Simulation summary

At the r2SCAN+U level, Zn2FeWO6 (space group No. 14) shows a mean spins with what they induce (Fe) of 4 μB. At the r2SCAN+U level, Ruddlesden-Popper Sr3Fe2O6 (space group No. 139) shows a volume of 13.8 Å³/atom.